DFT results

Crystal & Symmetry & Method & Result \\
\hline
RhMo$_{2}$Nb$_{3}$ & Cmmm & MACE-MPA-0 (machine-learned potential) & cell volume V (24 atoms) 399.1 Å³ \\
RuHfSi & P$\bar{6}$2m & r²SCAN & unit cell volume (Z = 3) 139.6 Å³ \\